Computed values

compound & symmetry & method & result \\
\hline
TaCrH & Amm2 & PBEsol & volume of the conventional unit cell 62.41 Å³; number of formula units Z 2; volume per atom 10.40 Å³ \\
potassium hexafluorotantalate (KTaF$_{6}$) & R$\bar{3}$ & PET-MAD-S 1.6+D3(BJ) (machine-learned potential) & volume of the conventional unit cell (hexagonal axes) 555.6 Å³; number of formula units Z 3; volume per atom 23.15 Å³ \\
Sc$_{5}$Sn$_{3}$ & P6$_{3}$/mcm & HSE06 & volume of the conventional unit cell (Z = 2) 372.8 Å³; volume per atom 23.30 Å³ \\
Sc2TeS2 & Immm & r2SCAN & volume of the conventional unit cell 252.0 Å³; number of atoms in the cell 10 \\
cubic perovskite strontium hafnate & - & AM05 & volume of the conventional unit cell (Z = 1) 69.40 Å³; volume per atom 13.88 Å³ \\
Ag$_{2}$MgSnTe$_{4}$ & I$\bar{4}$2m & r2SCAN+rVV10 & volume of the conventional unit cell (16 atoms) 529.0 Å³ \\
URhSn$_{5}$ & P4/mmm & PET-OMat-S (machine-learned potential) & volume of the conventional unit cell (7 atoms) 166.9 Å³ \\
Ti$_{4}$Ni$_{4}$In$_{2}$SbAs & I$\bar{4}$ & r2SCAN+rVV10 & volume of the conventional unit cell 393.3 Å³; number of formula units Z 2 \\
Ca$_{2}$TaO$_{3}$ & Immm & PBEsol & volume of the conventional unit cell (12 atoms) 144.0 Å³ \\
silica (SiO$_{2}$) & Cmcm & LDA & volume of the conventional unit cell (Z = 12) 635.3 Å³; volume per atom 17.65 Å³ \\
Sr$_{2}$NiIrZn$_{6}$ & R$\bar{3}$m & r2SCAN & volume of the conventional unit cell (hexagonal axes, Z = 3) 606.3 Å³ \\
GeSi$_{3}$O$_{8}$ & C2 & LDA & volume of the conventional unit cell 309.8 Å³; number of formula units Z 2 \\
MoSi$_{4}$C$_{5}$ & P3m1 & PBEsol & volume of the conventional unit cell 108.5 Å³; number of formula units Z 1 \\
Hg$_{5}$S$_{2}$Se$_{2}$Te & R3m & r2SCAN+rVV10 & volume of the conventional unit cell (hexagonal axes) 860.8 Å³; number of formula units Z 3 \\
Hg$_{3}$Sb$_{2}$ & Pn$\bar{3}$m & PET-OMAD-S (machine-learned potential) & volume of the conventional unit cell (Z = 2) 306.2 Å³ \\
BaCuSeF & P4/nmm & HSE06 & volume of the conventional unit cell (8 atoms) 165.3 Å³ \\
Ga3N2As & I-4m2 & PET-OMAD-S (machine-learned potential) & volume of the conventional unit cell 174.4 Å³; number of atoms in the cell 12 \\
zincblende indium nitride & - & PBEsol & volume of the conventional unit cell (8 atoms) 123.5 Å³ \\
MoRh$_{6}$Ga & P4/mmm & r2SCAN & volume of the conventional unit cell 111.3 Å³; number of formula units Z 1 \\
IrGa$_{2}$ & Fm$\bar{3}$m & r2SCAN & volume of the conventional unit cell (12 atoms) 203.0 Å³; volume per atom 16.92 Å³ \\
Al$_{12}$Sb$_{3}$PAs$_{8}$ & Cm & PBE & volume of the conventional unit cell (48 atoms) 1192 Å³ \\
YMoO$_{3}$ & Pnma & r2SCAN & volume of the conventional unit cell (Z = 4) 242.8 Å³ \\
La$_{2}$Ir & R$\bar{3}$m & r2SCAN & volume of the conventional unit cell (hexagonal axes, Z = 3) 296.8 Å³ \\
MgCdCo$_{2}$O$_{4}$ & Pm & MACE-MPA-0 (machine-learned potential) & volume of the conventional unit cell 106.4 Å³; number of formula units Z 1 \\